First-principles data

Within PBE, nisbite (NiSb2) is found to have a unit cell volume (Z = 2) of 129.5 Å³.

Within r2SCAN, BaGe7P12 (R-3) is found to have a unit cell volume (hexagonal axes) of 1409 Å³ and a number of formula units Z of 3.

Ge11C (Cm) was studied in PET-OMAD-S (machine-learned potential), where its unit cell volume equals 497.1 Å³, its number of atoms in the cell equals 24 and its volume per atom equals 20.71 Å³.

HfTaV2Ge2 (P4mm) was studied in PBEsol, where its unit cell volume equals 92.67 Å³ and its number of atoms in the cell equals 6.

Within r2SCAN, Ta2BN (Cmcm) is found to have a unit cell volume of 174.4 Å³ and a number of formula units Z of 4.

CuZnGa4 (P4/mmm) was studied in r2SCAN, where its unit cell volume equals 97.50 Å³ and its number of formula units Z equals 1.

Within EAM (force field), Pt2Pd7 (P-62m) is found to have a unit cell volume of 134.7 Å³ and a number of atoms in the cell of 9.

Heusler Co2MnGe was studied in BEEF-vdW, where its unit cell volume (16 atoms) equals 190.6 Å³ and its volume per atom equals 11.91 Å³.

Within r2SCAN, CaLaZn4 (Imm2) is found to have a unit cell volume of 258.6 Å³, a number of atoms in the cell of 12 and a volume per atom of 21.55 Å³.

Within r2SCAN+rVV10, CoGeMo2Se6 (P1) is found to have a unit cell volume of 1288 Å³ and a number of formula units Z of 6.

Within PBEsol, Sr2Os4GeP3 (Amm2) is found to have a unit cell volume (20 atoms) of 354.4 Å³.

SnH3BCl5NSi (P2_1/m) was studied in LDA, where its unit cell volume (Z = 2) equals 460.6 Å³.

Within r2SCAN, Sr3AsN (Pm-3m) is found to have a unit cell volume of 131.6 Å³, a number of atoms in the cell of 5 and a volume per atom of 26.32 Å³.

Within r2SCAN, LaAlV2O8 (P-3m1) is found to have a unit cell volume of 163.1 Å³ and a number of atoms in the cell of 12.

Al3SbAs2 (P-3m1) was studied in HSE06, where its unit cell volume equals 118.5 Å³ and its number of atoms in the cell equals 6.

Within PBEsol, Nb8Ta3AlMo4 (Pm-3m) is found to have a unit cell volume (Z = 1) of 269.3 Å³.